At the r2SCAN meta-GGA level, TaV<sub>5</sub>W<sub>6</sub> (No. 71) shows a real part of the dielectric constant at a wavelength of 633 nm of 0.18 and an Im(ε) at 633 nm of 24.
According to r2SCAN meta-GGA, Mg7In4 (P-6m2) has a real part of the dielectric constant at a wavelength of 633 nm of -27 and an Im(ε) at 633 nm of 47.
According to r2SCAN meta-GGA, SrPdPt<sub>3</sub>B (No. 191) has a real part of the dielectric constant at a wavelength of 633 nm of -1.8 and an Im(ε) at 633 nm of 18.
According to r2SCAN meta-GGA, Mg<sub>2</sub>AgGa<sub>3</sub> (No. 25) has a real part of the dielectric constant at a wavelength of 633 nm of -26 and an Im(ε) at 633 nm of 36.
According to r2SCAN meta-GGA, BaCu<sub>2</sub>Ga<sub>5</sub> (No. 71) has a real part of the dielectric constant at a wavelength of 633 nm of -9.3 and an Im(ε) at 633 nm of 30.
According to r2SCAN meta-GGA, Ba<sub>2</sub>AgGe (No. 11) has a real part of the dielectric constant at a wavelength of 633 nm of 2.7 and an Im(ε) at 633 nm of 11.
At the r2SCAN meta-GGA level, CaPdAl (No. 62) shows a real part of the dielectric constant at a wavelength of 633 nm of -8.7 and an Im(ε) at 633 nm of 13.
At the r2SCAN meta-GGA level, PtAuZn<sub>6</sub> (No. 166) shows a real part of the dielectric constant at a wavelength of 633 nm of -11 and an Im(ε) at 633 nm of 19.
According to r2SCAN meta-GGA, MgZr<sub>3</sub>N (No. 221) has a real part of the dielectric constant at a wavelength of 633 nm of 1.6 and an Im(ε) at 633 nm of 16.
At the r2SCAN meta-GGA level, CaYMgAl (No. 99) shows a real part of the dielectric constant at a wavelength of 633 nm of -4.6 and an Im(ε) at 633 nm of 16.
At the r2SCAN meta-GGA level, BaAg<sub>4</sub>Sn (No. 216) shows a real part of the dielectric constant at a wavelength of 633 nm of -16 and an Im(ε) at 633 nm of 40.
At the r2SCAN meta-GGA level, GaVS<sub>2</sub> (No. 187) shows a real part of the dielectric constant at a wavelength of 633 nm of 3.7 and an Im(ε) at 633 nm of 18.
According to r2SCAN meta-GGA, MoRh2Cu (Pmmn) has a real part of the dielectric constant at a wavelength of 633 nm of 6.9 and an Im(ε) at 633 nm of 40.
According to r2SCAN meta-GGA, Y<sub>2</sub>NiGaGe<sub>5</sub> (No. 38) has a real part of the dielectric constant at a wavelength of 633 nm of -0.01 and an Im(ε) at 633 nm of 17.
According to r2SCAN meta-GGA, CaPtAs (I41md) has a real part of the dielectric constant at a wavelength of 633 nm of 1.9 and an Im(ε) at 633 nm of 16.
At the r2SCAN meta-GGA level, Pd<sub>2</sub>Ag<sub>5</sub> (No. 12) shows a real part of the dielectric constant at a wavelength of 633 nm of -7.2 and an Im(ε) at 633 nm of 12.
At the r2SCAN meta-GGA level, Sc<sub>6</sub>RuRh<sub>5</sub> (No. 65) shows a real part of the dielectric constant at a wavelength of 633 nm of -6.3 and an Im(ε) at 633 nm of 11.
At the r2SCAN meta-GGA level, Y<sub>6</sub>Ni<sub>2</sub>Pt (No. 71) shows a real part of the dielectric constant at a wavelength of 633 nm of -2.5 and an Im(ε) at 633 nm of 22.
At the r2SCAN meta-GGA level, Y<sub>7</sub>Ir<sub>2</sub>Se<sub>2</sub> (No. 44) shows a real part of the dielectric constant at a wavelength of 633 nm of 1.2 and an Im(ε) at 633 nm of 12.
At the r²SCAN+rVV10 level, La<sub>6</sub>As<sub>3</sub>P<sub>2</sub>S (No. 12) shows a real part of the dielectric constant at a wavelength of 633 nm of 8.6 and an Im(ε) at 633 nm of 7.4.
At the r2SCAN meta-GGA level, Pd2In (Pnma) shows a real part of the dielectric constant at a wavelength of 633 nm of -9.5 and an Im(ε) at 633 nm of 14.
At the r2SCAN meta-GGA level, ZnAl (No. 166) shows a real part of the dielectric constant at a wavelength of 633 nm of -23 and an Im(ε) at 633 nm of 32.
According to r2SCAN meta-GGA, Rh<sub>4</sub>PdPt<sub>4</sub> (No. 139) has a real part of the dielectric constant at a wavelength of 633 nm of -26 and an Im(ε) at 633 nm of 28.
At the r2SCAN meta-GGA level, Ca<sub>2</sub>ScHfP<sub>4</sub> (No. 10) shows a real part of the dielectric constant at a wavelength of 633 nm of 4.0 and an Im(ε) at 633 nm of 10.
At the r2SCAN meta-GGA level, Y<sub>2</sub>Co<sub>3</sub>Si (No. 166) shows a real part of the dielectric constant at a wavelength of 633 nm of -2.4 and an Im(ε) at 633 nm of 18.
According to r²SCAN+U, Cu<sub>3</sub>Co<sub>4</sub>O<sub>12</sub> (No. 204) has a real part of the dielectric constant at a wavelength of 633 nm of 11 and an Im(ε) at 633 nm of 7.2.
According to r2SCAN meta-GGA, Pd<sub>4</sub>Pt<sub>2</sub>Cu<sub>3</sub> (No. 12) has a real part of the dielectric constant at a wavelength of 633 nm of -11 and an Im(ε) at 633 nm of 20.
According to r2SCAN meta-GGA, PtCuZn<sub>2</sub> (No. 123) has a real part of the dielectric constant at a wavelength of 633 nm of -11 and an Im(ε) at 633 nm of 6.3.
At the r2SCAN meta-GGA level, Ba<sub>3</sub>Pt<sub>4</sub>As<sub>4</sub> (No. 71) shows a real part of the dielectric constant at a wavelength of 633 nm of -2.0 and an Im(ε) at 633 nm of 11.
According to r2SCAN meta-GGA, LaNi<sub>4</sub>Sb<sub>2</sub> (No. 136) has a real part of the dielectric constant at a wavelength of 633 nm of -0.41 and an Im(ε) at 633 nm of 16.
According to r2SCAN meta-GGA, HgZnF<sub>5</sub> (No. 15) has a real part of the dielectric constant at a wavelength of 633 nm of 0.16 and an Im(ε) at 633 nm of 1.8.
At the r2SCAN meta-GGA level, Mg<sub>2</sub>Pt<sub>5</sub>Au (No. 55) shows a real part of the dielectric constant at a wavelength of 633 nm of -4.5 and an Im(ε) at 633 nm of 32.